Simulation summary

Crystal  Symmetry  Theory  Volume-specific absorption cross-section σ$_{abs}$/V of a small sphere in H₂O (400–700 nm) [μm²/μm³]  Volume-specific absorption cross-section σ$_{abs}$/V of a small sphere in H₂O (700–1350 nm) [μm²/μm³]
cubic SrCaInGa  F-43m  DFT-r2SCAN  27  5.7
tetragonal MoPdPt$_6$  P4/mmm  DFT-r2SCAN  8.6  1.8
orthorhombic La$_3$Zn$_2$Si$_3$  Cmcm  DFT-r2SCAN  16  6.2
rhombohedral TiNbC$_2$  R-3m  DFT-r2SCAN  9.4  11
rhombohedral CsAmTe$_2$  R-3m  r²SCAN+rVV10  7.4  3.5
orthorhombic La$_3$Rh$_2$Sn$_7$  Cmmm  DFT-r2SCAN  15  5.6
Ba3In2Sn4  C2/m  DFT-r2SCAN  11  3.7
rhombohedral Sr$_2$Pd$_{15}$Bi$_2$  R-3m  DFT-r2SCAN  16  4.2
La4Au  I4/m  DFT-r2SCAN  18  4.1
tetragonal Hf$_2$CoNi  P4/mmm  DFT-r2SCAN  16  6.8
hexagonal InBi (indium bismuthide)  P6$_3$mc  r²SCAN+rVV10  10  2.4
rhombohedral Ca$_3$Ag$_8$Au  R3m  DFT-r2SCAN  45  3.0
Ag3In2SbSe6  P-3m1  DFT-r2SCAN  7.3  1.9
monoclinic CoAl$_2$Si$_2$  C2/m  DFT-r2SCAN  9.6  4.0
LiAu2Zn2  C2/m  DFT-r2SCAN  16  2.7
tetragonal IrGe$_2$  I4/mcm  DFT-r2SCAN  14  6.3
tetragonal Ta$_3$Si$_2$  P4/mbm  DFT-r2SCAN  14  4.7
Ni6AsTe2  I4mm  DFT-r2SCAN  22  5.5
tetragonal V$_3$Fe  P4/mmm  DFT-r2SCAN  10  4.0
orthorhombic Zr$_3$TaRu$_4$  Pmmm  DFT-r2SCAN  9.4  5.3
tetragonal SrAu$_4$In$_4$  P4$_2$/nmc  DFT-r2SCAN  16  3.6
Hf2AlBi3  P-4m2  DFT-r2SCAN  8.9  5.3
tetragonal NiPt$_5$Ag$_2$  I4/mmm  DFT-r2SCAN  14  2.9
orthorhombic BaAgZn$_2$  Cmcm  DFT-r2SCAN  22  5.7
trigonal Cu$_8$In$_3$Sn  P3m1  DFT-r2SCAN  12  2.2
orthorhombic Ru$_6$ZnAl$_5$  Immm  DFT-r2SCAN  28  1.8
Ca2NiPd3Sn4  P-4m2  DFT-r2SCAN  34  4.6
monoclinic Y$_4$AsS$_2$  C2/m  DFT-r2SCAN  21  9.3
orthorhombic LaRhZn  Pnma  DFT-r2SCAN  13  5.7
monoclinic Sr$_4$In$_5$Ge$_2$  P2/m  DFT-r2SCAN  16  7.5
tetragonal Y$_2$Sc$_4$Si$_3$O$_2$  I4/mmm  DFT-r2SCAN  16  6.4
SrCaSnN  Cmcm  DFT-r2SCAN  22  4.9